Task: estimate the r2SCAN result for hexagonal Au3Mg (P6_3/mmc).
Answer: unscreened plasma energy of free electrons 7.44 eV, least unscreened plasma energy over polarisations 7.05 eV, plasmonic quality −ε1/ε2 at 633 nm 2.7, sunlight absorbed by an opaque piece 19 %, daylight through a 10 nm film 44 % and width of hyperbolic range 0.00 eV